Task: estimate the PBEsol result for Co2 Cr1 Cu1 O4 in C2/m, No. 12.
Answer: cell volume V (Z = 2) 159.1 Å³

Task: estimate the r²SCAN+rVV10 result for iron oxyhydroxide in Pca2_1, No. 29.
Answer: volume of the unit cell (Z = 4) 125.0 Å³

Task: estimate the PBEsol result for γ-HMnO2 in P21/c.
Answer: conventional cell volume (16 atoms) 129.9 Å³

Task: estimate the MACE-MPA-0 (machine-learned potential) result for La2 Mg1 Y1 in C2/m, No. 12.
Answer: cell volume (16 atoms) 519.7 Å³

Q: What does r2SCAN give for Ge1 Te3 in P4/mmm, No. 123?
A: The conventional cell volume (Z = 1) is 119.5 Å³.

Task: estimate the r2SCAN result for Al3 Ba4 Bi1 Cd2 K1 in P-6m2, No. 187.
Answer: conventional cell volume (Z = 1) 372.4 Å³

Task: estimate the LDA result for α-beryllium hydride.
Answer: cell volume 251.3 Å³ and number of atoms in the cell 36

Task: estimate the r²SCAN+rVV10 result for AsTeS3 in P21/m.
Answer: unit cell volume (10 atoms) 241.3 Å³